Calculated properties

| formula | symmetry | theory | remark | result | expt. |
|---|---|---|---|---|---|
| monoclinic Cs1 Hg1 K1 Rb3 | P2₁/m | r²SCAN | - | energy above the ground-state hull 26 meV/atom; energy of cohesion 0.77 eV/atom; DOS at the Fermi level 0.60 per eV per atom; bare Sommerfeld coefficient 8.52 mJ/(mol K²); D_calc 2.31 g/cm^3; formation energy with SOC -0.074 eV/atom | - |
| alpha-Li₃AlH₆ | - | r²SCAN | - | isochoric molar heat capacity at 50 K 7 J/(mol K); isochoric molar heat capacity at 100 K 35 J/(mol K); isochoric molar heat capacity at 200 K 84 J/(mol K); isochoric molar heat capacity at 298 K 119 J/(mol K); isochoric molar heat capacity at 600 K 186 J/(mol K); isochoric molar heat capacity at 1000 K 221 J/(mol K) | - |
| orthorhombic Cu5 Sb1 | Cmmm | r²SCAN | - | energy above the ground-state hull 83 meV/atom; energy of cohesion 3.59 eV/atom; DOS at the Fermi level 0.29 per eV per atom; bare Sommerfeld coefficient 4.14 mJ/(mol K²); D_calc 9.11 g/cm^3; formation energy with SOC 0.085 eV/atom | Cu5 Sb1 (horsfordite): density 8.81 g/cm³ |
| monoclinic Au5 Mo1 | C2/m | PBEsol+DMFT | - | Sommerfeld coefficient γ 26.970 mJ/(mol K²) | - |
| amorphous Hf53Al47 oxynitride with 20% N | - | r²SCAN+rVV10 | a learned potential made the glass | vibrational contribution to the entropy at 300 K 2.07 k_B per atom; ZPE 77.7 meV/atom | - |
| monoclinic Ag4 Sc1 Y1 | C2/m | r²SCAN | - | energy above the ground-state hull 9 meV/atom; energy of cohesion 3.57 eV/atom; DOS at the Fermi level 0.39 per eV per atom; bare Sommerfeld coefficient 5.46 mJ/(mol K²); D_calc 7.86 g/cm^3 | - |
| orthorhombic B1 Co1 | Pnma | r²SCAN, harmonic | - | upper bound over lower bound of the lowest forbidden phonon frequency range (DFT-r2SCAN, 1 if there is none) 1.31; zero-point energy E_ZP from r2SCAN phonons 77.7 meV/atom; r²SCAN-calculated S_vib at 298 K 29.6 J/(mol K) | standard entropy 30.6 J/(mol K) (298 K) |
| Mg3BN3 | P4/mmm | GGA-PBEsol | - | entropy at 298.15 K 108.99 J/(mol K) | - |
| Cs2CuMnSe4 | Fddd | r²SCAN+rVV10 | - | energy above the ground-state hull 65 meV/atom; energy of cohesion 3.37 eV/atom; DOS at the Fermi level 0.08 per eV per atom; bare Sommerfeld coefficient 1.44 mJ/(mol K²); D_calc 4.70 g/cm^3 | - |
| cubic Mo5 Nb3 | Im-3m | r²SCAN | - | lowest q = 0 optical phonon frequency ν_opt (minus sign if imaginary) 156.5 cm⁻¹; directionally averaged linear coefficient of thermal expansion (CTE) at 300 K 5.111 ×10⁻⁶ K⁻¹; Grüneisen parameter at 300 K 1.537; isobaric heat capacity C_p at T = 300 K 189.36 J/(mol K); entropy at 298.15 K 230.24 J/(mol K) | - |
| tetragonal Ac1 Ru2 Si2 | I4/mmm | r²SCAN | - | energy above the ground-state hull 0.0 meV/atom; energy of cohesion 5.98 eV/atom; DOS at the Fermi level 0.31 per eV per atom; bare Sommerfeld coefficient 3.65 mJ/(mol K²); D_calc 8.48 g/cm^3; formation energy with SOC -0.896 eV/atom | - |
| orthorhombic Cu3 Mo1 N4 | Pmn2₁ | PBEsol+DMFT | - | Sommerfeld coefficient γ 14.784 mJ/(mol K²) | - |